Computed values

* trigonal NpAcYO₆ in P3̄1c, no. 163: r2SCAN+U convex hull distance ΔE_hull 9 meV atom⁻¹, mass density 7.20 g/cc
* MnO2 in R-3m: r2SCAN+U+rVV10 convex hull distance ΔE_hull 73 meV atom⁻¹, mass density 4.60 g/cc [expt.: MnO2 (phase not stated): density 5026 kg/m³ (298 K)]
* orthorhombic Pt₃Fr₂S₄ in Fmmm, no. 69: r2SCAN+rVV10 convex hull distance ΔE_hull 0.0 meV atom⁻¹, mass density 7.90 g/cc, energy of formation including the spin-orbit interaction -0.834 eV atom⁻¹
* rhombohedral CuBa₂O₂F in R3̄m, no. 166: r²SCAN convex hull distance ΔE_hull 23 meV atom⁻¹, E_coh per atom 5.00 eV atom⁻¹, mass density 5.01 g/cc
* Ba5Y8Co4O21 in I4/m: r2SCAN+U convex hull distance ΔE_hull 0.0 meV atom⁻¹, mass density 6.06 g/cc
* monoclinic InKCs₂I₄ in P2/m, no. 10: r2SCAN+rVV10 convex hull distance ΔE_hull 49 meV atom⁻¹, E_coh per atom 2.77 eV atom⁻¹, mass density 3.94 g/cc, energy of formation including the spin-orbit interaction -1.391 eV atom⁻¹
* orthorhombic PaNa₃O₄ in Fmmm, no. 69: r²SCAN convex hull distance ΔE_hull 0.0 meV atom⁻¹, E_coh per atom 5.35 eV atom⁻¹, mass density 5.59 g/cc, energy of formation including the spin-orbit interaction -2.744 eV atom⁻¹
* monoclinic NpBa₂Tl₃S₆ in C2/m, no. 12: r2SCAN+rVV10 convex hull distance ΔE_hull 54 meV atom⁻¹, E_coh per atom 4.34 eV atom⁻¹, mass density 6.15 g/cc, energy of formation including the spin-orbit interaction -1.407 eV atom⁻¹
* rhombohedral NpUO₄ in R3̄m, no. 166: r2SCAN+U convex hull distance ΔE_hull 7 meV atom⁻¹, mass density 11 g/cc
* C8H10F3N3O3 in P-1: r2SCAN+rVV10 convex hull distance ΔE_hull 228 meV atom⁻¹, E_coh per atom 4.69 eV atom⁻¹, mass density 1.65 g/cc
* monoclinic SnHF₃ in P2₁/c, no. 14: r2SCAN+rVV10 convex hull distance ΔE_hull 16 meV atom⁻¹, E_coh per atom 3.82 eV atom⁻¹, mass density 4.16 g/cc, energy of formation including the spin-orbit interaction -2.120 eV atom⁻¹
* orthorhombic VIBr₃ in Pmn2₁, no. 31: r2SCAN+U+rVV10 convex hull distance ΔE_hull 183 meV atom⁻¹, mass density 3.90 g/cc, energy of formation including the spin-orbit interaction -0.652 eV atom⁻¹
* triclinic Ag₂AsHSe₄ in P1, no. 1: r²SCAN convex hull distance ΔE_hull 48 meV atom⁻¹, E_coh per atom 2.69 eV atom⁻¹, mass density 5.36 g/cc
* C8H7BrO4 in P21/c: r2SCAN+rVV10 convex hull distance ΔE_hull 276 meV atom⁻¹, E_coh per atom 4.91 eV atom⁻¹, mass density 1.98 g/cc
* NaMnCl3 in R-3: r2SCAN+U convex hull distance ΔE_hull 5 meV atom⁻¹, mass density 2.61 g/cc [expt.: density 2.62 g/cm³ (ilmenite type, 293 K, immersion in toluene)]
* monoclinic ZrAgCsSe₂S in P2₁/m, no. 11: r2SCAN+rVV10 convex hull distance ΔE_hull 18 meV atom⁻¹, E_coh per atom 4.38 eV atom⁻¹, mass density 5.24 g/cc
* trigonal GdCu₃O₆H₆Cl₃ in P3̄m1, no. 164: r²SCAN convex hull distance ΔE_hull 0.0 meV atom⁻¹, E_coh per atom 4.01 eV atom⁻¹, mass density 4.11 g/cc
* rhombohedral Ba₃Sb₂O₈ in R3̄m, no. 166: r²SCAN convex hull distance ΔE_hull 60 meV atom⁻¹, E_coh per atom 4.94 eV atom⁻¹, mass density 5.70 g/cc, energy of formation including the spin-orbit interaction -2.326 eV atom⁻¹
* Rb8OBr3Cl3 in R-3m: r2SCAN+rVV10 convex hull distance ΔE_hull 27 meV atom⁻¹, E_coh per atom 3.11 eV atom⁻¹, mass density 2.97 g/cc
* SrCuMg(PO4)2 in P-1: r2SCAN+U convex hull distance ΔE_hull 4 meV atom⁻¹, mass density 4.03 g/cc
* orthorhombic Bi₃Eu₂SrNa₃ in Amm2, no. 38: r2SCAN+rVV10 convex hull distance ΔE_hull 2 meV atom⁻¹, E_coh per atom 2.85 eV atom⁻¹, mass density 6.26 g/cc, energy of formation including the spin-orbit interaction -0.860 eV atom⁻¹
* Ag2SiTe2Se in Cmc21: r2SCAN+rVV10 convex hull distance ΔE_hull 69 meV atom⁻¹, E_coh per atom 3.26 eV atom⁻¹, mass density 5.74 g/cc, energy of formation including the spin-orbit interaction -0.114 eV atom⁻¹
* tetragonal Ba₄NaSb₃O in I4/mcm, no. 140: r2SCAN+rVV10 convex hull distance ΔE_hull 0.0 meV atom⁻¹, E_coh per atom 3.93 eV atom⁻¹, mass density 5.09 g/cc, energy of formation including the spin-orbit interaction -1.566 eV atom⁻¹
* Rb7Cu3O8 in P1: r²SCAN convex hull distance ΔE_hull 8 meV atom⁻¹, E_coh per atom 3.36 eV atom⁻¹, mass density 4.34 g/cc